Computed values

* rhombohedral Pb₄SnSe₅ (No. 166): HSE computed lowest direct bandgap 0.47 eV, computed energy gap including spin-orbit interaction 0.00 eV